DFT results

Compound	Symmetry	Theory	abs(d_33) [pC/N]
RbNaSiO3	Aea2	r²SCAN, for one domain at 0 K	10.3
Be1 I4 Mg1	I-4	LDA, for one domain at 0 K	0.0